Compound, Symmetry, Theory, Result
KGdSiS₄, P2₁, r²SCAN+rVV10, Neel temperature 0.12 K; mean field temperature 1.3 K; Curie Weiss temperature -0.84 K
Rb₂NbCl₆, I4/mmm, r²SCAN+rVV10, Neel temperature 7.5 K; mean field temperature 18 K; Curie Weiss temperature -16 K; magnon bandwidth 9.7 meV; fastest magnon speed 7.1 km/s